Calculated properties

With PBEsol, we obtain for Na4H3F in P4/mmm a conventional cell volume (8 atoms) of 107.0 Å³.
Calculations on AgCuNiSn in F-43m with MACE-MPA-0 (machine-learned potential) yield a conventional cell volume of 246.3 Å³ and a number of formula units Z of 4.
With PBEsol, we obtain for HgMg5Se5Te in P3m1 a conventional cell volume (12 atoms) of 333.0 Å³ and a volume per atom of 27.75 Å³.
Calculations on MoGaO4 in I41md with HSE06 yield a conventional cell volume (Z = 4) of 252.9 Å³ and a volume per atom of 10.54 Å³.